{"formula": "triclinic BaCuCr2O8", "sg": "P-1, #2", "xc": "r²SCAN+U", "calculated least direct gap [eV]": 1.90}
{"formula": "tetragonal Ba3In2O6", "sg": "I4/mmm, #139", "xc": "HSE06", "calculated least direct gap [eV]": 2.84}
{"formula": "monoclinic AgGa2VO6", "sg": "C2/c, #15", "xc": "r²SCAN", "calculated least direct gap [eV]": 2.48}
{"formula": "orthorhombic Ba4P2O", "sg": "Cmce, #64", "xc": "r²SCAN+rVV10", "calculated least direct gap [eV]": 1.20}